First-principles data

r²SCAN+U+rVV10 shifted to the HSE06 gap run on CsErMnBr6 (P312) (remark: 4f levels left out) finished: lowest photon energy with direct absorption coefficient α_dir ≥ 1 μm⁻¹ = 5.11 eV, computed onset–gap separation (E_onset − E_gap) = 0.20 eV, lowest photon energy with direct absorption coefficient α_dir ≥ 10 μm⁻¹ = 5.69 eV, direct absorption coefficient at 589 nm = 0.00 per μm, photovoltaic efficiency limit of a 0.5 μm film from direct optical transitions = 0.0 %
r²SCAN shifted to the HSE06 gap run on Sr₄PbCeO₈ (P2/m, no. 10) finished: lowest photon energy with direct absorption coefficient α_dir ≥ 1 μm⁻¹ = 3.30 eV, computed onset–gap separation (E_onset − E_gap) = 0.24 eV, lowest photon energy with direct absorption coefficient α_dir ≥ 10 μm⁻¹ = 3.92 eV, direct absorption coefficient at 589 nm = 0.00 per μm, photovoltaic efficiency limit of a 0.5 μm film from direct optical transitions = 1.7 %
r²SCAN+rVV10 shifted to the HSE06 gap run on C6H6BrClKNO3S (P21/c) finished: lowest photon energy with direct absorption coefficient α_dir ≥ 1 μm⁻¹ = 4.32 eV, computed onset–gap separation (E_onset − E_gap) = 0.13 eV, lowest photon energy with direct absorption coefficient α_dir ≥ 10 μm⁻¹ = 4.90 eV, direct absorption coefficient at 589 nm = 0.00 per μm, photovoltaic efficiency limit of a 0.5 μm film from direct optical transitions = 0.0 %
r²SCAN+U+rVV10 shifted to the HSE06 gap run on K2CrBr4 (P4/mmm) finished: lowest photon energy with direct absorption coefficient α_dir ≥ 1 μm⁻¹ = 4.96 eV, computed onset–gap separation (E_onset − E_gap) = 0.73 eV, lowest photon energy with direct absorption coefficient α_dir ≥ 10 μm⁻¹ = 5.03 eV, direct absorption coefficient at 589 nm = 0.00 per μm, photovoltaic efficiency limit of a 0.5 μm film from direct optical transitions = 0.0 %
r²SCAN shifted to the HSE06 gap run on Ca₃SiO₄Cl₂ (P2₁/c, no. 14) finished: lowest photon energy with direct absorption coefficient α_dir ≥ 1 μm⁻¹ = 6.57 eV, computed onset–gap separation (E_onset − E_gap) = 0.28 eV, lowest photon energy with direct absorption coefficient α_dir ≥ 10 μm⁻¹ = 7.20 eV, direct absorption coefficient at 589 nm = 0.00 per μm, photovoltaic efficiency limit of a 0.5 μm film from direct optical transitions = 0.0 %
r²SCAN shifted to the HSE06 gap run on NaLa2PaO6 (R3) finished: lowest photon energy with direct absorption coefficient α_dir ≥ 1 μm⁻¹ = 5.42 eV, computed onset–gap separation (E_onset − E_gap) = 0.05 eV, lowest photon energy with direct absorption coefficient α_dir ≥ 10 μm⁻¹ = 6.13 eV, direct absorption coefficient at 589 nm = 0.00 per μm, photovoltaic efficiency limit of a 0.5 μm film from direct optical transitions = 0.0 %
r²SCAN+rVV10 shifted to the HSE06 gap run on (N2H5)4(P4O12) (P-1) finished: lowest photon energy with direct absorption coefficient α_dir ≥ 1 μm⁻¹ = 7.53 eV, computed onset–gap separation (E_onset − E_gap) = 0.59 eV, lowest photon energy with direct absorption coefficient α_dir ≥ 10 μm⁻¹ = 8.79 eV, direct absorption coefficient at 589 nm = 0.00 per μm, photovoltaic efficiency limit of a 0.5 μm film from direct optical transitions = 0.0 %
r²SCAN+rVV10 shifted to the HSE06 gap run on C₄H₇ON (P-1, no. 2) finished: lowest photon energy with direct absorption coefficient α_dir ≥ 1 μm⁻¹ = 6.45 eV, computed onset–gap separation (E_onset − E_gap) = 0.05 eV, lowest photon energy with direct absorption coefficient α_dir ≥ 10 μm⁻¹ = 6.50 eV, direct absorption coefficient at 589 nm = 0.00 per μm, photovoltaic efficiency limit of a 0.5 μm film from direct optical transitions = 0.0 %
r²SCAN+rVV10 shifted to the HSE06 gap run on C₂₆H₂₆F₂O₂Ti (C2, no. 5) finished: lowest photon energy with direct absorption coefficient α_dir ≥ 1 μm⁻¹ = 3.83 eV, computed onset–gap separation (E_onset − E_gap) = 0.08 eV, lowest photon energy with direct absorption coefficient α_dir ≥ 10 μm⁻¹ = 5.05 eV, direct absorption coefficient at 589 nm = 0.00 per μm, photovoltaic efficiency limit of a 0.5 μm film from direct optical transitions = 0.2 %
r²SCAN+rVV10 shifted to the HSE06 gap run on RbTl₂Sn₂Cl₇ (Imm2, no. 44) finished: lowest photon energy with direct absorption coefficient α_dir ≥ 1 μm⁻¹ = 2.89 eV, computed onset–gap separation (E_onset − E_gap) = 0.03 eV, lowest photon energy with direct absorption coefficient α_dir ≥ 10 μm⁻¹ = 3.13 eV, direct absorption coefficient at 589 nm = 0.00 per μm, photovoltaic efficiency limit of a 0.5 μm film from direct optical transitions = 5.8 %
r²SCAN+rVV10 shifted to the HSE06 gap run on K₂LiPS₄ (Fddd, no. 70) finished: lowest photon energy with direct absorption coefficient α_dir ≥ 1 μm⁻¹ = 3.99 eV, computed onset–gap separation (E_onset − E_gap) = 0.38 eV, lowest photon energy with direct absorption coefficient α_dir ≥ 10 μm⁻¹ = 4.92 eV, direct absorption coefficient at 589 nm = 0.00 per μm, photovoltaic efficiency limit of a 0.5 μm film from direct optical transitions = 0.1 %
r²SCAN shifted to the HSE06 gap with spin–orbit coupling run on AgPbCl₃ (Cm, no. 8) finished: lowest photon energy with direct absorption coefficient α_dir ≥ 1 μm⁻¹ = 3.19 eV, computed onset–gap separation (E_onset − E_gap) = 0.09 eV, lowest photon energy with direct absorption coefficient α_dir ≥ 10 μm⁻¹ = 3.43 eV, direct absorption coefficient at 589 nm = 0.00 per μm, photovoltaic efficiency limit of a 0.5 μm film from direct optical transitions = 2.7 %
r²SCAN shifted to the HSE06 gap run on SrBi6V4O20 (P-1) finished: lowest photon energy with direct absorption coefficient α_dir ≥ 1 μm⁻¹ = 4.14 eV, computed onset–gap separation (E_onset − E_gap) = 0.11 eV, lowest photon energy with direct absorption coefficient α_dir ≥ 10 μm⁻¹ = 4.37 eV, direct absorption coefficient at 589 nm = 0.00 per μm, photovoltaic efficiency limit of a 0.5 μm film from direct optical transitions = 0.0 %
r²SCAN shifted to the HSE06 gap run on GdSiBO5 (P31) finished: lowest photon energy with direct absorption coefficient α_dir ≥ 1 μm⁻¹ = 7.39 eV, computed onset–gap separation (E_onset − E_gap) = 0.29 eV, lowest photon energy with direct absorption coefficient α_dir ≥ 10 μm⁻¹ = 9.34 eV, direct absorption coefficient at 589 nm = 0.00 per μm, photovoltaic efficiency limit of a 0.5 μm film from direct optical transitions = 0.0 %
r²SCAN shifted to the HSE06 gap run on In2W3O12 (Pbcn) finished: lowest photon energy with direct absorption coefficient α_dir ≥ 1 μm⁻¹ = 6.25 eV, computed onset–gap separation (E_onset − E_gap) = 0.10 eV, lowest photon energy with direct absorption coefficient α_dir ≥ 10 μm⁻¹ = 6.53 eV, direct absorption coefficient at 589 nm = 0.00 per μm, photovoltaic efficiency limit of a 0.5 μm film from direct optical transitions = 0.0 %
r²SCAN shifted to the HSE06 gap run on InTiTaO₆ (P-31c, no. 163) finished: lowest photon energy with direct absorption coefficient α_dir ≥ 1 μm⁻¹ = 4.67 eV, computed onset–gap separation (E_onset − E_gap) = 0.44 eV, lowest photon energy with direct absorption coefficient α_dir ≥ 10 μm⁻¹ = 4.91 eV, direct absorption coefficient at 589 nm = 0.00 per μm, photovoltaic efficiency limit of a 0.5 μm film from direct optical transitions = 0.0 %
r²SCAN shifted to the HSE06 gap run on Tl2AgF7 (Cmmm) finished: lowest photon energy with direct absorption coefficient α_dir ≥ 1 μm⁻¹ = 3.88 eV, computed onset–gap separation (E_onset − E_gap) = 1.03 eV, lowest photon energy with direct absorption coefficient α_dir ≥ 10 μm⁻¹ = 5.10 eV, direct absorption coefficient at 589 nm = 0.00 per μm, photovoltaic efficiency limit of a 0.5 μm film from direct optical transitions = 1.2 %
r²SCAN+rVV10 shifted to the HSE06 gap run on caesium tetrabromocadmate (Cs₂CdBr₄) (Pnma, no. 62) finished: lowest photon energy with direct absorption coefficient α_dir ≥ 1 μm⁻¹ = 4.58 eV, computed onset–gap separation (E_onset − E_gap) = 0.07 eV, lowest photon energy with direct absorption coefficient α_dir ≥ 10 μm⁻¹ = 5.22 eV, direct absorption coefficient at 589 nm = 0.00 per μm, photovoltaic efficiency limit of a 0.5 μm film from direct optical transitions = 0.0 %
r²SCAN+rVV10 shifted to the HSE06 gap run on CsBaYCl₆ (P-31c, no. 163) finished: lowest photon energy with direct absorption coefficient α_dir ≥ 1 μm⁻¹ = 6.88 eV, computed onset–gap separation (E_onset − E_gap) = 0.03 eV, lowest photon energy with direct absorption coefficient α_dir ≥ 10 μm⁻¹ = 6.97 eV, direct absorption coefficient at 589 nm = 0.00 per μm, photovoltaic efficiency limit of a 0.5 μm film from direct optical transitions = 0.0 %
r²SCAN+U+rVV10 shifted to the HSE06 gap run on CsCo₂AsBr₈ (R-3, no. 148) finished: lowest photon energy with direct absorption coefficient α_dir ≥ 1 μm⁻¹ = 3.29 eV, computed onset–gap separation (E_onset − E_gap) = 0.02 eV, lowest photon energy with direct absorption coefficient α_dir ≥ 10 μm⁻¹ = 3.49 eV, direct absorption coefficient at 589 nm = 0.00 per μm, photovoltaic efficiency limit of a 0.5 μm film from direct optical transitions = 2.3 %
r²SCAN+rVV10 shifted to the HSE06 gap run on RbNaAgCl3 (P21/m) finished: lowest photon energy with direct absorption coefficient α_dir ≥ 1 μm⁻¹ = 4.09 eV, computed onset–gap separation (E_onset − E_gap) = 0.09 eV, lowest photon energy with direct absorption coefficient α_dir ≥ 10 μm⁻¹ = 6.41 eV, direct absorption coefficient at 589 nm = 0.00 per μm, photovoltaic efficiency limit of a 0.5 μm film from direct optical transitions = 0.0 %
r²SCAN shifted to the HSE06 gap run on Cs2SrPuO4 (P2/m) finished: lowest photon energy with direct absorption coefficient α_dir ≥ 1 μm⁻¹ = 3.11 eV, computed onset–gap separation (E_onset − E_gap) = 0.05 eV, lowest photon energy with direct absorption coefficient α_dir ≥ 10 μm⁻¹ = 4.88 eV, direct absorption coefficient at 589 nm = 0.00 per μm, photovoltaic efficiency limit of a 0.5 μm film from direct optical transitions = 2.9 %
r²SCAN shifted to the HSE06 gap run on Rb₃La₃PuO₈ (R-3m, no. 166) finished: lowest photon energy with direct absorption coefficient α_dir ≥ 1 μm⁻¹ = 3.41 eV, computed onset–gap separation (E_onset − E_gap) = 0.29 eV, lowest photon energy with direct absorption coefficient α_dir ≥ 10 μm⁻¹ = 5.50 eV, direct absorption coefficient at 589 nm = 0.00 per μm, photovoltaic efficiency limit of a 0.5 μm film from direct optical transitions = 1.0 %
r²SCAN+rVV10 shifted to the HSE06 gap run on C₅H₁₁IN₂OS (P-1, no. 2) finished: lowest photon energy with direct absorption coefficient α_dir ≥ 1 μm⁻¹ = 4.65 eV, computed onset–gap separation (E_onset − E_gap) = 0.09 eV, lowest photon energy with direct absorption coefficient α_dir ≥ 10 μm⁻¹ = 4.84 eV, direct absorption coefficient at 589 nm = 0.00 per μm, photovoltaic efficiency limit of a 0.5 μm film from direct optical transitions = 0.0 %